DFT results

Within r2SCAN, tetragonal AuIrBa2C (space group P4/mmm) is found to have a n(C 2p) per atom summed over filled states of 3.6 and a centre of gravity of the occupied C 2p states with respect to the Fermi energy of -3.03 eV.

tetragonal Ga3PdMg4 (space group P4/mmm) was studied in r2SCAN, where its reflectance at 450 nm equals 66 %, its reflectance at 550 nm equals 80 %, its reflectance at 633 nm equals 84 % and its reflectance at 650 nm equals 85 %.

Within r2SCAN, the (110) surface plane of tetragonal SrLi2GeS4 (space group I-42m) (terminated by half a plane of Li, with S beneath) is found to have an outward shift δz of outer Li atoms with respect to mid-slab of -0.64 Å.

Within r²SCAN with HSE06 band edges, interstitial H in high-temperature clinoenstatite (MgSiO3) (space group C2/c) (in the growth that favours it most) is found to have a formation energy (charge +1, Fermi level at VBM) of -1.99 eV, a formation energy (charge 0, Fermi level at VBM) of 3.52 eV and a formation energy (charge -1, Fermi level at VBM) of 7.08 eV.

Sc6AsN2S3 (space group C2/m) was studied in r2SCAN, where its average QTAIM atomic volume of Sc equals 10.2 Å^3, its average QTAIM atomic volume of As equals 25.8 Å^3, its average QTAIM atomic volume of N equals 16.4 Å^3 and its average QTAIM atomic volume of S equals 24.1 Å^3.

Within r²SCAN+rVV10 shifted to the HSE06 gap, C6H5BrN2O (space group P21/c) is found to have a refractive index in the long-wavelength limit of 1.80, an ε_inf of 3.24, a refractive index n (λ = 589 nm) of 1.85, an optical birefringence (λ → ∞) of 0.418, a birefringence at 589 nm of 0.464 and a constringence of 23.

Within r²SCAN+rVV10, monoclinic C7H4N4O3Zn (space group P2_1/c) is found to have a ΔE(VB1–VB2) of 0.00 eV.

Within r²SCAN+rVV10, C7H5BrN2S (space group P-1) is found to have an electron effective mass mn* (density of states) of 7.2 m0, an effective density of states for electrons at room temperature of 4.8e+20 cm^-3, an energy separation to the next conduction band of 0.25 eV, a hole effective mass mp* of 6.7 m0, a hole density-of-states effective mass of 8.4 m0 and a Nv at room temperature of 6.1e+20 cm^-3.